Q: What does LDA give for IrPdCuGa (space group F-43m)?
A: The unit cell volume (Z = 4) is 207.4 Å³.

Task: estimate the r²SCAN result for Ag₂GaBSe₄ (space group I-4).
Answer: volume of the unit cell (Z = 2) 351.5 Å³

Task: estimate the PET-OMAD-S (machine-learned potential) result for Cu₄AlGa₃O₈ (space group P-3m1).
Answer: volume of the conventional unit cell 170.6 Å³, number of atoms in the cell 16 and volume per atom 10.66 Å³

Q: What does PBE give for TiAlSc₂O₆ (space group R32)?
A: The unit cell volume (hexagonal axes) is 356.5 Å³, the number of formula units Z is 3 and the volume per atom is 11.88 Å³.